First-principles data

NiSi(212)/Si(001) contact with P dopant atoms on interfacial Si sites, sheet concentration of 0.56×10¹⁴ atoms/cm² | r2SCAN meta-GGA (remark: a nearly equal site gives another shift; the contact is strongly strained; the reference site may not be converged; an idealized interface; this method failed its lab check) | energy change on moving the impurity from bulk silicon to the interface -0.62 eV | E(solute at interface) − E(solute in bulk NiSi) -0.61 eV
Ni interstitial at the rough Si(001)/SiO2 interface, sheet concentration of 1.69×10¹⁴ atoms/cm² | HSE06 hybrid DFT (remark: an idealized interface; this method failed its lab check) | energy change on moving the impurity from bulk silicon to the interface -0.05 eV | ΔV_dopant (electron energy, SiO2 − Si) 0.02 eV
substitutional Er on the Ni site at the NiSi(010)/Si(001) interface, sheet concentration of 1.69×10¹⁴ atoms/cm² | r2SCAN meta-GGA (remark: another sort of site lies lower; a lone dopant may differ; an idealized interface; this method failed its lab check) | E(solute at interface) − E(solute in bulk NiSi) -2.06 eV | electron barrier change due to interface doping, Φ_Bn(doped) − Φ_Bn(clean) -0.17 eV
Y3Ge5(0001)/Ge(111) contact with P dopant atoms on interfacial Ge sites, sheet concentration of 1.2×10¹⁴ atoms/cm² | HSE06 hybrid DFT (remark: an idealized interface; the same calculation in r2SCAN failed its lab check) | energy change on moving the impurity from bulk germanium to the interface -0.60 eV | E(solute at interface) − E(solute in bulk Y3Ge5) 0.48 eV | relative solute energy in bulk Y3Ge5 (solute in bulk Ge taken as zero) -1.09 eV